Task: estimate the r²SCAN result for tetragonal NiBe5B in P4/mmm.
Answer: shear modulus 132 GPa and Young's modulus 309 GPa

Task: estimate the rev-vdW-DF2 result for Li2BeF4 in I-42m.
Answer: density 2.13 g/cm³ and energy above competing phases 17 meV/atom